crystal & symmetry & theory & result \\
\hline
Ta10SeS3 & P4mm & r²SCAN+rVV10 & computed monolayer band gap 0.00 eV \\
GaVMn$_2$ & Fm$\bar{3}$m, cubic & r2SCAN & interband part of Im ε(ω) at a photon energy of 0.5 eV 15; interband part of Im ε(ω) at a photon energy of 0.75 eV 17; interband part of Im ε(ω) at a photon energy of 1 eV 17; interband part of Im ε(ω) at a photon energy of 1.25 eV 13; interband part of Im ε(ω) at a photon energy of 1.5 eV 27; interband part of Im ε(ω) at a photon energy of 2 eV 16 \\